Crystal & Theory & Ta NQCC (absolute value) [MHz] & Highest Ta NQR frequency [MHz] \\
\hline
trirutile ZnTa2O6 & r²SCAN & 752 & 158 \\